Formula & Symmetry & Case & Theory & Remark & Result & experiment \\
\hline
calcium yttrium tantalum nitride (Ca$_{3}$Y$_{2}$TaN$_{6}$) & C2/m & - & r2SCAN & - & hydrostatic bulk modulus 149 GPa & - \\
C$_{15}$H$_{19}$AgBrN$_{3}$O & P$\bar{1}$ & - & r2SCAN+rVV10 & - & energy above hull 200 meV/atom; cohesive energy 4.65 eV/atom; density 1.92 g/cm³ & - \\
Mg$_{2}$Ge(110)/Zn$_{2}$SnO$_{4}$(100) [spinel (110)] heterojunction & - & - & r2SCAN+rVV10 with HSE06 band edges & - & valence offset (film less substrate) 2.76 eV; conduction offset (film less substrate) 0.362 eV & - \\
radium nickel tantalum oxide (Ra$_{2}$NiTaO$_{6}$) & Fm$\bar{3}$m & - & r2SCAN+U & - & sizes of spin moments (with spin-orbit coupling, Ni) 1.56 μB; net spin moment (with spin-orbit coupling) 1.04 μB per formula unit & - \\
HoP$_{5}$ (holmium pentaphosphide) & P2$_{1}$/m & - & r2SCAN + SOC & The undoped crystal's own electrons and holes change the coefficient by 10 μV/K or more up to 10¹⁹ per cm³ at 600 K and up to 10²⁰ at 900 K, and the second set's often at heavier doping and lower temperature too. Those values, of which some even have their sign reversed, hang on the gap, and on giving electrons and holes the same relaxation time. r2SCAN usually makes a gap too narrow. In the DFT code and without spin-orbit coupling, HSE06 gives these bands a gap of 0.67 eV & undoped conductivity over relaxation time (third, 300 K) 0.0028 ×10¹⁸ per Ω m s; undoped conductivity over relaxation time (third, 600 K) 0.15 ×10¹⁸ per Ω m s; undoped conductivity over relaxation time (third, 900 K) 0.78 ×10¹⁸ per Ω m s & - \\
Mg2Mo3O8 & P63mc & holes & HSE06 + SOC & The holes are so heavy that they may hop rather than move in bands, which the calculation assumes & highest power factor over relaxation time (300 K) 7.9 ×10¹⁰ W/(m K² s); highest power factor over relaxation time (600 K) 6.7 ×10¹⁰ W/(m K² s); highest power factor over relaxation time (900 K) 5.3 ×10¹⁰ W/(m K² s) & - \\
Sr2Cr3O5 & Cmmm & - & r2SCAN & - & formation energy -2.32 eV/atom & - \\
P42/mnm IrO2(110) on R-3m Bi2Te3(0001) & - & - & r2SCAN+rVV10 & - & shortest distance across 2.17 Å & - \\
pyrochlore neodymium stannate & - & at 600 kelvin & r2SCAN & - & lattice thermal conductivity 3.0 W/(m K); isotopically pure lattice thermal conductivity 3.0 W/(m K); lattice thermal conductivity in 100 nm grains 2.1 W/(m K); lattice thermal diffusivity 1.0 mm²/s; isochoric heat capacity 2.85 MJ/(m³ K); heat capacity weighted anharmonic linewidth percent of frequency 5.8 & - \\
GaGeO$_{3}$ & P$\bar{3}$1m & - & r2SCAN & - & bulk modulus 137 GPa & - \\
arsenopyrite-type FeSbS & - & - & r2SCAN + SOC & The undoped crystal's own electrons and holes change the coefficient by 10 μV/K or more up to 10¹⁸ per cm³ at 600 K and up to 10²⁰ at 900 K, and the second set's often at heavier doping and lower temperature too. Those values, of which some even have their sign reversed, hang on the gap, and on giving electrons and holes the same relaxation time. r2SCAN usually makes a gap too narrow & undoped conductivity over relaxation time (best conducting, 600 K) 0.0072 ×10¹⁸ per Ω m s; undoped conductivity over relaxation time (best conducting, 900 K) 0.17 ×10¹⁸ per Ω m s; undoped conductivity over relaxation time (second, 600 K) 0.0064 ×10¹⁸ per Ω m s; undoped conductivity over relaxation time (second, 900 K) 0.15 ×10¹⁸ per Ω m s; undoped conductivity over relaxation time (third, 600 K) 0.0053 ×10¹⁸ per Ω m s; undoped conductivity over relaxation time (third, 900 K) 0.14 ×10¹⁸ per Ω m s & - \\
Ba$_{3}$SiO$_{5}$ (tribarium silicate) & P$\bar{4}$3m & - & r2SCAN & - & formation energy -3.11 eV/atom & - \\
sodium lithium vanadium oxide (NaLi$_{2}$VO$_{4}$) & I$\bar{4}$2m & - & BLYP & - & computed smallest direct gap 3.861 eV & - \\
rock-salt PbTe & Fm-3m & F on Te's site, in the growth that favours it most & r2SCAN+rVV10 with HSE06 band edges & - & formation energy with Fermi level at valence band top (charge +1) 0.43 eV; formation energy with Fermi level at valence band top (charge -1) 2.19 eV & - \\
cesium potassium plutonium oxide (Cs$_{4}$KPu$_{3}$O$_{12}$) & Immm & - & r2SCAN & - & electron density of states mass 1.8 m_e; effective density of conduction states at 300 K 6.1e+19 per cm³; distance to the next conduction band of its spin 0.27 eV; distance to the conduction bottom of the other spin 0.40 eV; hole mass 5.4 m_e; hole density of states mass 5.0 m_e & - \\
W$_{2}$BaTeO$_{9}$ & P2$_{1}$ & substitutional nitrogen impurity at the oxygen site (N$_\text{O}$), 2a site at x = 0.21, y = 0.68, z = 0.06, growth conditions giving the lowest defect formation energy & r2SCAN with HSE06 band edges & - & formation energy with Fermi level in mid gap 3.42 eV & - \\
MoO$_{0.143}$Se$_{1.857}$ & R3m & random mixed crystal & r2SCAN+rVV10 & - & mixing energy 25.6 meV/atom; interaction parameter 0.579 eV per shared site; density 6.68 g/cm³; volume above Vegard's law 2.3 % & - \\
MgF$_{2}$(101)/La$_{4}$Ti$_{3}$O$_{12}$(01$\bar{1}$2) interface & - & - & r2SCAN+rVV10 & - & work of separation 1.37 J/m²; shortest distance across 1.97 Å; interface dipole 2.96 eV & - \\
intermetallic ZrCo$_{3}$ & Pm$\bar{3}$m & cell parameters taken from ZrIr$_{3}$ & PBEsol & - & elastic Debye temperature 303.1 K & - \\
Sn3CGe2 & P-4m2 & - & r2SCAN & - & density 5.904 g/cm³; mean distance to the nearest neighbour 2.461 Å; lattice constant a 4.069 Å; lattice constant c 17.44 Å; mean distance from the Sn site to its first shell of neighbours 2.464 Å & - \\
platinum cobalt silicide (PtCoSi) & F$\bar{4}$3m & - & TM & - & volume 13.5 Å³/atom & - \\
intermetallic MgAu$_{2}$Al & Fm$\bar{3}$m & - & r2SCAN & - & nearest neighbours (Au–Al) 2.79 Å; nearest neighbours (Mg–Au) 2.79 Å & - \\
ZnInPS & R3m & In vacancy & r2SCAN with HSE06 band edges & further charges may be stable & zero phonon line (electron capture at charge 0) 1.03 eV; relaxation energy (electron capture at charge 0) 1.09 eV; mean phonon energy (electron capture at charge 0) 12 meV; lower bound on the Huang Rhys factor (electron capture at charge 0) 89.3; classical barrier to nonradiative capture (electron capture at charge 0) 0.00 eV & - \\
Ag$_{5}$BrCl$_{5}$ & C2/m & - & r2SCAN & - & permittivity at 633 nm (ε1) 2.5; permittivity at 633 nm (ε2) 0.13 & - \\
calcium magnesium arsenide (CaMg$_{5}$As$_{4}$) & P$\bar{3}$m1 & - & HSEsol & - & computed band gap 1.63 eV & - \\
zinc indium tin nitride (ZnIn$_{2}$SnN$_{4}$) & Pmn2$_{1}$ & (010)-oriented surface & r2SCAN+rVV10 & - & surface energy 1.70 J/m2 & - \\
intermetallic Ti$_{6}$RhPt$_{5}$ & C2/m & - & r2SCAN & - & elastic constant (C46) 26.8 GPa & - \\
Cu$_{2}$SiSe$_{3}$ & Imm2 & at a pressure of 1 GPa & PBEsol & - & volume 20.1 Å³/atom & - \\
Ge$_{2}$V$_{2}$O$_{7}$ & C2/c & at 300 kelvin & r2SCAN+U & - & cubic forces at classical thermal displacements percent of harmonic 16; four phonon percent of heat carrying phonons scattering 21; tunnelling percent of conductivity 9 & - \\
LaSiBO5 & P31 & - & r2SCAN & - & isochoric specific heat at 298 K 0.479 J/(g K) & - \\
SnSe2 & I-42d & -4.5% uniaxial strain along [110], other dimensions held & DD-RSH-CAM & - & computed band gap 2.61 eV & unstrained SnSe2 (CdI2 type, P-3m1): band gap = 0.97 eV (single crystal, 300 K, indirect, forbidden transitions, optical absorption edge) \\
RbK2Bi & Fm-3m & - & r2SCAN & - & lowest optical phonon at the zone centre (negative if imaginary) 48.16 cm⁻¹ & - \\